Calculated properties

PET-OMat-S (machine-learned potential) gives ordered Hf$_{0.5}$Zr$_{0.5}$S$_2$ [I$\bar{4}$m2] a cell volume of 290.8 Å³ and a number of atoms in the cell of 12.
PET-OMat-S (machine-learned potential) predicts that HfV [P$\bar{6}$m2] has a cell volume V (Z = 1) of 36.65 Å³.
r²SCAN predicts that Cr$_3$Al$_2$Ge$_4$ [I4/mmm] has a unit cell volume of 299.2 Å³, a number of formula units Z of 2 and a volume per atom of 16.62 Å³.
r²SCAN predicts that CoAuO2 [P63/mmc] has a unit cell volume of 175.2 Å³ and a number of atoms in the cell of 16.
r2SCAN+SOC predicts that Ca2MgCu4Ga3 [P-4m2] has a volume of the unit cell (Z = 1) of 180.7 Å³ and a volume per atom of 18.07 Å³.
PET-OMat-S (machine-learned potential) gives TaSiC$_2$ [P3m1] a volume of the unit cell of 49.68 Å³, a number of formula units Z of 1 and a volume per atom of 12.42 Å³.
PET-MAD-S 1.6+D3(BJ) (machine-learned potential) gives InGa$_2$AlSe$_4$ [P3m1] a volume of the conventional unit cell of 408.7 Å³ and a number of formula units Z of 2.
WC gives Pt$_4$HfSi$_3$ [Pm] a cell volume V (Z = 1) of 129.3 Å³.
PET-OMat-S (machine-learned potential) predicts that Mo$_2$Ir$_3$Ni$_3$ [P$\bar{6}$m2] has a volume of the conventional unit cell of 107.6 Å³, a number of formula units Z of 1 and a volume per atom of 13.45 Å³.
r²SCAN gives AgSi$_2$BO$_6$ [C2/c] a cell volume of 469.6 Å³ and a number of atoms in the cell of 40.
r²SCAN predicts that Pd3Au2Al [Cmmm] has a unit cell volume (24 atoms) of 373.4 Å³ and a volume per atom of 15.56 Å³.
MACE-MPA-0 (machine-learned potential) gives Ir$_3$NiSi$_2$ [I$\bar{4}$2d] a cell volume V (24 atoms) of 347.1 Å³.
r²SCAN gives thallium gallium telluride [I4/mcm] a conventional cell volume of 508.5 Å³ and a number of formula units Z of 4.
vdW-DF-cx predicts that niobium dioxide [R3m] has a cell volume V (hexagonal axes, 9 atoms) of 114.0 Å³ and a volume per atom of 12.66 Å³.
vdW-DF-cx predicts that LiSrBO$_3$ [P2$_1$/c] has a cell volume V of 280.3 Å³ and a number of atoms in the cell of 24.
r²SCAN gives ZrTi2Sn [P42/mmc] a volume of the conventional unit cell of 157.8 Å³ and a number of formula units Z of 2.